Computed values

* trigonal VAlC₂ [P3m1]: PBEsol bulk modulus 187 GPa
* orthorhombic RaLa₃Ni₂O₈ [Amm2]: r²SCAN+U shifted to the HSE06 gap static index of refraction (electronic only) 2.63, ε∞ 6.92, optical anisotropy Δn in the long-wavelength limit 0.595, Δn(589 nm) 0.985, photon energy hν at the 1 per micron onset of direct absorption 1.37 eV
* Si0.875Ge0.03125Sn0.09375/Si on Si(110): HSE06 with spin–orbit coupling conduction band discontinuity ΔEc (positive if higher in the second layer) 0.145 eV, valence band discontinuity ΔEv (positive if higher in the first layer) 0.451 eV, calculated band gap of the first layer 0.527 eV, calculated band gap of the second layer 1.123 eV
* SnC [P42/mnm]: PET-OMAD-S (machine-learned potential) volume per atom 17 Å³ per atom
* Ti3Nb2B6 [Cmmm]: r2SCAN EFG tensor eigenvalue Vzz for Nb -4.35 ×10²¹ V/m², EFG asymmetry parameter η at the Nb site 0.68, modulus of the niobium nuclear quadrupole coupling e²Qq/h 33.6 MHz, Nb NQR frequency ν_NQR (highest line) 5.39 MHz
* cubic LaAgZnAl [F-43m]: r2SCAN La-5d N(EF) per eV per La atom 0.51, La-4f N(EF) per eV per La atom 0.13, Ag-4d N(EF) per eV per Ag atom 0.039, Zn-3d N(EF) per eV per Zn atom 0.008, Al-3p N(EF) per eV per Al atom 0.34
* ScZnGaSn [Pmmm]: r2SCAN unscreened Drude plasma frequency ħω_p 6.47 eV, minimum principal-axis bare plasma energy ħω_p,min 6.17 eV, lowest plasmon energy 14.18 eV, −ε′/ε″ (633 nm) 0.28, solar energy absorption of an opaque layer 32 %, daylight transmittance of a 10 nm film 14 %
* CdCoPu2O8 [Cmmm]: r²SCAN+U convex hull distance ΔE_hull 127 meV per atom, mass density 8.37 g cm⁻³
* α-dimagnesium tricarbide, electron carriers: HSE06 with spin–orbit coupling maximum S²σ/τ at 300 K 7.3 ×10¹⁰ W/(m K² s), maximum S²σ/τ at 600 K 20 ×10¹⁰ W/(m K² s), maximum S²σ/τ at 900 K 37 ×10¹⁰ W/(m K² s)
* triclinic La₄Co₃MnO₁₂ [P-1], (100) facet, outermost layer 2 O, subsurface O: r2SCAN vacuum work function 5.1 eV
* olivine lithium iron(II) arsenate [Pnma]: r²SCAN+U C44 35.6 GPa, C55 45.5 GPa, C66 35.3 GPa
* orthorhombic HfFeH₃ [Cmcm]: HSE06 calculated minimum direct energy gap 1.31 eV, calculated band gap with SOC 0.91 eV
* cubic DyRh₃C [Pm-3m]: r2SCAN Dy 5d PDOS per atom integrated over occupied states 2.0, occupied Dy 5d band centre relative to EF -3.35 eV, Rh 4d PDOS per atom integrated over occupied states 8.1, occupied Rh 4d band centre relative to EF -3.00 eV, C 2p PDOS per atom integrated over occupied states 3.1, occupied C 2p band centre relative to EF -6.00 eV
* Rh5GaAl4 [P4/mmm]: r2SCAN (remark: metallic, and in good metals electrons carry most of the heat) K/G 1.98, longitudinal acoustic velocity 6.45 km s⁻¹, transverse elastic wave velocity vt 3.54 km s⁻¹, average sound velocity 3.95 km s⁻¹, Debye temperature (ΘD) 497 K, theoretical minimum κL 1.3 W/m·K
* In2Se3-tet on HfS3: r²SCAN+rVV10 with HSE06 band edges (remark: this method failed a lab check: barrier for holes) valence band discontinuity ΔEv (positive if higher in the bottom layer) -1.060 eV
* triclinic LiAgZn₂Si₂O₆(OH)₂ [P1]: HSE06 calculated minimum direct energy gap 3.86 eV